DFT results

| formula | symmetry | case | method | remark | result | experiment |
|---|---|---|---|---|---|---|
| Pm$_{2}$BiI$_{2}$ | #166 | - | r²SCAN | - | phonon-limited resistivity at 300 K along the most conductive direction (r2SCAN) 34.39 μΩ cm | - |
| LiIr2Ge2 | I4/mmm | - | GGA-PBEsol | without LO-TO splitting | highest optical phonon frequency at Γ 307 cm-1 | - |
| Ca$_{2}$HfZrO$_{6}$ | #14 | p-type transport | r²SCAN + spin-orbit coupling | - | peak relaxation-time-normalized power factor at 300 K 9.8 ×10¹⁰ W/(m K² s); peak relaxation-time-normalized power factor at 600 K 21 ×10¹⁰ W/(m K² s); peak relaxation-time-normalized power factor at 900 K 25 ×10¹⁰ W/(m K² s) | - |
| BeNiHfS$_{4}$ | #62 | - | r²SCAN+rVV10 | - | heat of formation -1.2 eV atom⁻¹ | - |
| Cs$_{2}$KMnF$_{6}$ | #139 | - | r²SCAN+U | - | mean atomic spin moment of manganese including its induced spin density 4 μ_B | - |
| ScMgAl | #194 | - | r²SCAN | - | imaginary part of the interband dielectric function at 3 eV 13; imaginary part of the interband dielectric function at 5 eV 7.3 | - |
| Co$_{3}$In$_{3}$P$_{4}$ | #31 | - | r²SCAN+rVV10 | - | atomic volume 16 A^3/atom | - |
| Cs$_{2}$AgAuTe$_{2}$ | #187 | - | BEEF-vdW | - | min. optical phonon freq. at Γ (imag. as negative) 28.02 cm-1 | - |
| Hf$_{2}$SnSSe$_{5}$ | #8 | uniaxial ε_[010] = +3%, ε$_{⊥}$ = 0 | vdW-DF2 | - | min. optical phonon freq. at Γ (imag. as negative) 33.65 cm-1 | - |
| LiVO$_{3}$·H$_{2}$O | #11 | - | HSE | - | theoretical VBM–CBM gap 4.3 eV | - |
| Be$_{2}$Hg$_{2}$ZnTe$_{5}$ | #119 | - | GGA-PBEsol | - | heat of formation -0.2 eV atom⁻¹ | - |
| Tl$_{3}$Ce$_{2}$YS$_{6}$ | #12 | - | r²SCAN+rVV10 | - | ⟨V$_{Bader}$⟩(Tl) 30.5 Å³; ⟨V$_{Bader}$⟩(Ce) 20.4 Å³; ⟨V$_{Bader}$⟩(Y) 14.7 Å³; ⟨V$_{Bader}$⟩(S) 30.2 Å³ | - |
| Pt2In3 | P-3m1 | (0001) surface, ending in In over Pt | r²SCAN | - | isotropic part of the surface stress tensor (positive for tension) 2.0 N/m | - |
| purple plague (AuAl2) | Fm-3m | (110) surface, ending in AuAl2 over AuAl2 | r²SCAN | - | WF 4.6 eV | - |
| CdBeSe$_{2}$ | #122 | carriers: holes | a model fitted to full electron-phonon transport (PBEsol, on bands fitted to HSE06's, with spin-orbit coupling) | - | p-type PF_max (averaged over directions, model fitted to full electron-phonon matrix elements) 7.9 μW/(cm K²) | - |
| Ag$_{2}$Se | #62 | - | HSE | - | theoretical min. direct gap 0.36 eV; theoretical electronic band gap E$_{g}$ with SOC included 0.26 eV | Ag2Se (P212121): band gap = 0.07 eV (approximate) |
| SrRhZn$_{3}$ | #129 | - | r²SCAN | metallic, and in good metals electrons carry most of the heat | ratio of bulk to shear moduli (K/G) 2.76; compressional wave velocity 3.85 km/s; transverse wave speed c$_{T}$ 1.90 km/s; Debye sound velocity v$_{D}$ 2.14 km/s; θ$_{Debye}$ 232 K; κ$_{ph}$,min 0.57 W/mK | - |
| ikunolite (Bi$_{4}$S$_{3}$) | - | - | HSE12 | - | density of states within about 0.4 eV of the Fermi energy 0.122 states/eV per atom | - |
| Zr$_{2}$CoCu | #38 | - | r²SCAN | elastically unstable | mass per unit volume 7.44 g/cm3 | - |
| V1.5Fe0.5O3 | C2/c | random alloy | r²SCAN+U | - | heat of mixing 12.5 meV per atom; alloy interaction parameter 0.167 eV per shared site; net spin magnetic moment per atom 0.00 μB per atom; mass per unit volume 4.98 g/cm3; excess volume relative to Vegard's law 0.2 % | - |
| Cu2Ag2Zn3 | C2/m | - | r²SCAN | - | G 30.1 GPa; Young's modulus of elasticity 83.3 GPa; lateral contraction ratio ν 0.38; mass per unit volume 9.07 g/cm3; B 118 GPa; A$_{U}$ 5.3 | - |
| Ba$_{2}$AlH$_{7}$ | #15 | - | r²SCAN | - | rms vibrational amplitude of Ba in the a direction at 298 K 0.100 angstrom; root mean square displacement (RMSD) of Ba along the crystallographic b axis at 298 K 0.109 angstrom; rms vibrational amplitude of barium in the c direction at 298 K 0.107 angstrom; rms vibrational amplitude of Al in the a direction at 298 K 0.096 angstrom; root mean square displacement (RMSD) of Al along the crystallographic b axis at 298 K 0.106 angstrom; rms vibrational amplitude of aluminum in the c direction at 298 K 0.105 angstrom | - |
| HfPdCuAl | P-6m2 | - | r²SCAN | - | Cu quadrupolar coupling magnitude 3.11 MHz; highest NQR transition frequency for Cu 1.56 MHz; zz component of the Al electric-field-gradient tensor in its principal axis system 3.67 ×10²¹ V/m²; EFG asymmetry parameter η at the Al site 0.00; Al quadrupolar coupling magnitude 13.0 MHz; highest NQR transition frequency for Al 3.91 MHz | - |
| ZrPd$_{6}$Au$_{2}$ | #12 | (100) facet, 12.6 Å thick | HISS | - | theoretical VBM–CBM gap 0.0 eV | - |